Simulation summary

## La2Cu2Al3Ga3 [C2]
HSE06 results
unit cell volume: 387.5 Å³
number of formula units Z: 2

## Pb$_{5}$CdS$_{3}$Te$_{3}$ [P3m1]
vdW-DF results
unit cell volume (Z = 1): 386.0 Å³